Simulation summary

With r2SCAN, we obtain for non-crystalline Fe0.49Co0.31B0.2 (remark: a learned potential made the glass) a harmonic cV at 100 K of 0.231 J g⁻¹ K⁻¹, a harmonic cV at 150 K of 0.329 J g⁻¹ K⁻¹, a harmonic cV at 200 K of 0.388 J g⁻¹ K⁻¹, a harmonic cV at 250 K of 0.425 J g⁻¹ K⁻¹, a harmonic cV at 300 K of 0.450 J g⁻¹ K⁻¹ and a harmonic cV at 400 K of 0.478 J g⁻¹ K⁻¹.

With r²SCAN+rVV10, we obtain for glassy zinc tin oxide (Sn/(Zn+Sn) = 0.4) (remark: a learned potential made the glass) a harmonic cV at 500 K of 0.497 J g⁻¹ K⁻¹ and a harmonic cV at 600 K of 0.512 J g⁻¹ K⁻¹.

Calculations on glassy Hf0.53Si0.24Al0.23Ox with r²SCAN+rVV10 (remark: a learned potential made the glass) yield a harmonic cV at 100 K of 0.139 J g⁻¹ K⁻¹, a harmonic cV at 150 K of 0.214 J g⁻¹ K⁻¹, a harmonic cV at 200 K of 0.275 J g⁻¹ K⁻¹, a harmonic cV at 250 K of 0.324 J g⁻¹ K⁻¹, a harmonic cV at 300 K of 0.362 J g⁻¹ K⁻¹ and a harmonic cV at 400 K of 0.414 J g⁻¹ K⁻¹.

With r²SCAN+rVV10, we obtain for glassy Zr0.9La0.1Ox (remark: a learned potential made the glass) a harmonic cV at 100 K of 0.175 J g⁻¹ K⁻¹, a harmonic cV at 150 K of 0.274 J g⁻¹ K⁻¹, a harmonic cV at 200 K of 0.350 J g⁻¹ K⁻¹, a harmonic cV at 250 K of 0.405 J g⁻¹ K⁻¹, a harmonic cV at 300 K of 0.445 J g⁻¹ K⁻¹ and a harmonic cV at 400 K of 0.494 J g⁻¹ K⁻¹.

With r2SCAN, we obtain for non-crystalline Fe0.61B0.24Zr0.15 (remark: a learned potential made the glass) a harmonic cV at 500 K of 0.465 J g⁻¹ K⁻¹ and a harmonic cV at 600 K of 0.474 J g⁻¹ K⁻¹.

Calculations on a-Si0.93Ca0.07O0.75N0.78 with r²SCAN+rVV10 (remark: a learned potential made the glass) yield a harmonic cV at 100 K of 0.208 J g⁻¹ K⁻¹, a harmonic cV at 150 K of 0.357 J g⁻¹ K⁻¹, a harmonic cV at 200 K of 0.491 J g⁻¹ K⁻¹, a harmonic cV at 250 K of 0.606 J g⁻¹ K⁻¹, a harmonic cV at 300 K of 0.704 J g⁻¹ K⁻¹ and a harmonic cV at 400 K of 0.852 J g⁻¹ K⁻¹.

With r²SCAN+rVV10, we obtain for glassy B0.69Si0.23Ca0.08Ox (remark: a learned potential made the glass) a harmonic cV at 100 K of 0.318 J g⁻¹ K⁻¹, a harmonic cV at 150 K of 0.469 J g⁻¹ K⁻¹, a harmonic cV at 200 K of 0.602 J g⁻¹ K⁻¹, a harmonic cV at 250 K of 0.720 J g⁻¹ K⁻¹, a harmonic cV at 300 K of 0.823 J g⁻¹ K⁻¹ and a harmonic cV at 400 K of 0.989 J g⁻¹ K⁻¹.

With r²SCAN+rVV10, we obtain for amorphous In54Sn25Zn21 oxide (remark: a learned potential made the glass) a harmonic cV at 100 K of 0.171 J g⁻¹ K⁻¹, a harmonic cV at 150 K of 0.249 J g⁻¹ K⁻¹, a harmonic cV at 200 K of 0.308 J g⁻¹ K⁻¹, a harmonic cV at 250 K of 0.350 J g⁻¹ K⁻¹, a harmonic cV at 300 K of 0.381 J g⁻¹ K⁻¹ and a harmonic cV at 400 K of 0.419 J g⁻¹ K⁻¹.